Calculated properties

compound & symmetry & method & signed distance to the hull of all other phases (positive above) [meV/atom] \\
\hline
Y2Mg2NiCuBi4 & R3m & HSE06+D3 & 26 \\
CsZr$_4$N$_5$ & No. 166 & r2SCAN meta-GGA & 41 \\